DFT results

* Eu1 Ge1 Na1 O4 (Pnma, no. 62): HSE06 calculated energy gap 3.55 eV
* ordered In<sub>0.5</sub>Al<sub>0.5</sub>N (I-42d, no. 122), -1.5% uniaxial strain along [001]: vdW-DF-cx strain energy E<sub>s</sub> 0.947 meV atom⁻¹, uniaxial stress (tension positive) -1.490 GPa
* BaTiRuO6 (P312): HSE06 maximum local spin moment 1.589 μB
* Pd1 S1 Se2 Y4 (P2/m, no. 10): r2SCAN real part of the dielectric function at 633 nm 1.3, imaginary permittivity ε″ at 633 nm 7.3
* O6 Pd1 V2 (C2/c, no. 15), n-type carriers: HSE06 + spin-orbit coupling Seebeck coefficient at 900 K and a carrier concentration of 1e+18 cm⁻³ -743 μV K⁻¹, Seebeck coefficient at 900 K and a carrier concentration of 1e+19 cm⁻³ -545 μV K⁻¹, Seebeck coefficient at 900 K and a carrier concentration of 1e+20 cm⁻³ -348 μV K⁻¹, Seebeck coefficient at 900 K and a carrier concentration of 1e+21 cm⁻³ -162 μV K⁻¹
* Pa3 Rb4 Se8 U1 (R-3m, no. 166): r²SCAN+rVV10 protactinium 6d density of states at the Fermi energy per eV per protactinium atom 0.40, protactinium 5f density of states at the Fermi energy per eV per protactinium atom 0.96, uranium 6d density of states at the Fermi energy per eV per uranium atom 0.56, uranium 5f density of states at the Fermi energy per eV per uranium atom 0.28, selenium 4p density of states at the Fermi energy per eV per selenium atom 0.037
* Co1 Mg1 S2 (Cm, no. 8): r²SCAN+rVV10 mean atomic volume 17.5 Å3/atom
* As3 Au4 Ba1 (P4/mmm, no. 123): r2SCAN mean atomic volume 22.1 Å3/atom
* Hf1 Sb2 Sn4 Zr2 (C2, no. 5): r2SCAN average Bader volume of Hf 16.9 Å^3, average Bader volume of Zr 16.5 Å^3, average Bader volume of Sn 24.9 Å^3, average Bader volume of Sb 27.0 Å^3
* Al3 Ba1 Li1 N4 (I4<sub>1</sub>/a, no. 88): r²SCAN+U ΔSCF, scaled to measurement estimated E<sub>abs</sub> (Ce³⁺, lowest 4f→5d) 2.29 eV
* P213 CoSi(110) on Pm-3m CsAu(110): r²SCAN+rVV10 with HSE06 band edges (remark: this method failed a lab check: a barrier's change between two metals on one substrate) electron barrier height 0.55 eV, hole barrier height 0.52 eV
* B4 Mn1 (Pnnm, no. 58), at 600 K: r2SCAN (remark: metallic, and in good metals electrons carry most of the heat; by PBEsol, their part is 20 W/(m K) at 300 K; the lattice part leaves out scattering by electrons, so may be too high) lattice thermal conductivity 27 W m-1 K-1, lattice thermal conductivity without isotope scattering 28 W m-1 K-1, lattice thermal conductivity including grain-boundary scattering (100 nm grains) 18 W m-1 K-1, lattice heat diffusivity 5.5 mm²/s, isochoric heat capacity per unit volume 4.85 MJ/(m³ K), heat-capacity-weighted anharmonic linewidth (% of frequency) 0.97
* La1 S3 Sn1 (Pnma, no. 62): r2SCAN lanthanum 5d density of states at the Fermi energy per eV per lanthanum atom 0.15, lanthanum 4f density of states at the Fermi energy per eV per lanthanum atom 0.089, tin 5s density of states at the Fermi energy per eV per tin atom 0.43, tin 5p density of states at the Fermi energy per eV per tin atom 0.048, sulfur 3p density of states at the Fermi energy per eV per sulfur atom 0.24
* K4 Na2 O15 Si6(10-1) (C2/c, no. 15), K termination above K, Na, O, O, O and Si: r2SCAN tensile surface stress τ averaged over in-plane directions 0.6 N/m
* Ge1 Se3 Ti1 (Pnma, no. 62): r²SCAN+rVV10 number of electrons in occupied 3d states per Ti atom 2.6, VBM-referenced center of mass of the occupied Ti 3d partial DOS -2.94 eV, number of electrons in occupied 4s states per Ge atom 1.8, VBM-referenced center of mass of the occupied Ge 4s partial DOS -7.01 eV, number of electrons in occupied 4p states per Ge atom 2.0, number of electrons in occupied 4p states per Se atom 4.4
* Fe2 Pd1 Pt1 (P4/mmm, no. 123): PBEsol mean atomic volume 13.3 Å3/atom
* Li4 Ni1 O6 Ru1 (C2, no. 5): r²SCAN+U calculated minimum direct band gap 1.00 eV
* SrO2 (I4/mmm): r2SCAN ω<sub>max</sub> 929 cm^-1, phonon band center 261 cm^-1, first-moment Debye temperature 501 K, maximum phonon gap 522 cm^-1, zero-point energy 48.6 meV atom⁻¹, constant-volume specific heat (Cv, 298 K) 0.534 kJ/(kg K)
* Fe1 La1 O4 Sr1 (I4mm, no. 107): r²SCAN+U density 6.04 g cm⁻³, E<sub>compound</sub> − E<sub>competing</sub> phases 11 meV atom⁻¹
* Au2 La3 Pd4 (C2/m, no. 12): r2SCAN DOS at the Fermi level (SOC included) 0.48 per eV per atom
* ordered CdSe<sub>0.5</sub>Te<sub>0.5</sub> (P3m1, no. 156): PBEsol S-wave velocity of the polycrystalline material 1.565 km s⁻¹, θ<sub>D</sub> from the mean sound velocity 166.7 K
* Nb2 Ru3 Sn2 (R3m, no. 160): r2SCAN calculated minimum direct band gap 0.92 eV, calculated SOC-corrected band gap 0.27 eV
* NbRhNi (P63/mmc): r2SCAN lowest zone-centre optic mode frequency (negative when imaginary) 98.23 cm^-1
* amorphous O<sub>0.6667</sub>Hf<sub>0.3333</sub>, interstitial C, mean over sites: HSE06 (remark: this method missed its lab check; a learned potential made the glass) vertical CTL (-1 → 0) vs. VBM 2.13 eV, E<sub>c</sub> − E<sub>vert</sub>(-1→0) 3.48 eV, vertical CTL (-1 → -2) vs. VBM 4.96 eV, E<sub>c</sub> − E<sub>vert</sub>(-1→-2) 0.66 eV, vertical CTL (-2 → -1) vs. VBM 2.10 eV, E<sub>c</sub> − E<sub>vert</sub>(-2→-1) 3.52 eV